Compound & Symmetry & Method & Result \\
\hline
trigonal YbAl2Ge2 & P-3m1 & r²SCAN & unit cell volume 104.0 Å³; number of formula units Z 1 \\
monoclinic Pa2Pu3ZrN6 & C2/m & r²SCAN & conventional cell volume (Z = 2) 354.0 Å³ \\
monoclinic GaAl2N3 & Cm & r²SCAN & volume of the conventional unit cell 257.5 Å³; number of atoms in the cell 24; volume per atom 10.73 Å³ \\
cubic ScNi4Zn & F-43m & HISS & cell volume V (24 atoms) 298.3 Å³ \\
monoclinic SnGe2N4 & P2_1/m & SevenNet-l3i5 (machine-learned potential) & unit-cell volume (14 atoms) 198.5 Å³; volume per atom 14.18 Å³ \\
rock-salt strontium monotelluride & Fm-3m & optB86b-vdW & unit cell volume (Z = 4) 294.1 Å³ \\
tetragonal Pt5Cd & P4/mmm & r²SCAN & cell volume V 94.87 Å³; number of formula units Z 1 \\
rhombohedral Rh3TlSnS2 & R-3m & r²SCAN & conventional cell volume (hexagonal axes) 382.4 Å³; number of atoms in the cell 21 \\
beta-tellurium(VI) oxide & - & HSE06 & cell volume (hexagonal axes) 276.7 Å³; number of formula units Z 6 \\
orthorhombic YNaSSe & Cmmm & r2SCAN-L & volume of the unit cell (16 atoms) 379.2 Å³ \\
Li4TiS4 & I-42m & r2SCAN+rVV10 & unit-cell volume (Z = 2) 362.5 Å³; volume per atom 20.14 Å³ \\
hexagonal common salt & P6_3/mmc & HSE06 & volume of the conventional unit cell (4 atoms) 109.8 Å³ \\
orthorhombic NaLiZnF4 & Cmcm & r²SCAN & cell volume V (Z = 4) 348.3 Å³ \\
hexagonal tungsten monophosphide & P-6m2 & PBE+SOC & conventional cell volume 29.21 Å³; number of formula units Z 1 \\
TiO2 & P6222 & PET-OMat-S (machine-learned potential) & conventional cell volume (Z = 3) 182.1 Å³ \\
B20 RuGe & P213 & GGA-PBEsol & conventional cell volume (Z = 4) 112.6 Å³ \\
hexagonal Ta2WN3 & P-6 & PET-OMat-S (machine-learned potential) & unit cell volume 67.99 Å³; number of formula units Z 1 \\
monoclinic ZrSe2S & P2_1/m & r2SCAN+rVV10 & cell volume (Z = 2) 187.9 Å³ \\
monoclinic CoScZrO5 & P2_1/c & r2SCAN+U & conventional cell volume (Z = 4) 346.9 Å³ \\
tolbachite (copper dichloride) & C2/m & SevenNet-0+D3(BJ) (machine-learned potential) & unit-cell volume (Z = 2) 128.9 Å³ \\
Bi2SbS & R-3m & GGA-PBEsol & volume of the conventional unit cell (hexagonal axes, 12 atoms) 331.4 Å³ \\
cubic CdAlPd2 & Fm-3m & r²SCAN & cell volume 250.0 Å³; number of formula units Z 4 \\
VIr5 & Cmmm & PET-OMat-S (machine-learned potential) & unit cell volume (Z = 2) 171.0 Å³ \\
tetragonal FePt3 & I4/mmm & r²SCAN & unit-cell volume (8 atoms) 117.7 Å³ \\